Simulation summary

## KRb2Sc3Te6 in Cm, no. 8
AK13 results
remark: doubtful
electron effective mass m*: 1.11 mₑ

## AgCdGaTe3 in Cc, no. 9, temperature: 300, bands: hse06, carriers: electrons, doping: 19
AMSET (r2SCAN's bands fitted to HSE06's, with spin-orbit coupling) results
AMSET electron drift mobility at room temperature: 979 cm²/(V s)
AMSET-calculated n-type mobility at room temperature along the axis with the second-highest mobility: 996 cm²/(V s)
relative contribution of polar optical phonons to electron scattering in the pure crystal at room temperature: 96 %
intrinsic electron–polar-phonon scattering rate at room temperature: 17.1 per ps
electron mobility at n = 10¹⁹ cm⁻³ and 300 K (AMSET): 702 cm²/(V s)
AMSET n-type conductivity at room temperature for n = 10¹⁹ cm⁻³: 1124 S/cm

## AlCrS3 in Cmc21, at 600 K
r2SCAN+rVV10 results
phonon thermal conductivity along the a axis: 17 W m-1 K-1
phonon thermal conductivity along b: 1.1 W m-1 K-1
lattice thermal conductivity along the c axis: 12 W m-1 K-1

## TlAc3O6 in Cmc21, no. 36
r2SCAN results
nearest-neighbour bond length d(Tl–O): 2.11 Å
nearest-neighbour bond length d(Ac–O): 2.46 Å